Calculations on Cd2MgSe4Zn in Cm with r²SCAN yield a unit cell volume of 424.9 Å³ and a number of atoms in the cell of 16.
Calculations on Cu2O5Y2 in P42/m with r²SCAN yield a unit cell volume (Z = 2) of 212.3 Å³.
Calculations on BeH6Li2V in P-1 with r²SCAN yield a unit cell volume (Z = 2) of 170.8 Å³.
With PET-OMAD-S (machine-learned potential), we obtain for S6Ta3W in R3 a unit cell volume (hexagonal axes, Z = 3) of 509.8 Å³ and a volume per atom of 16.99 Å³.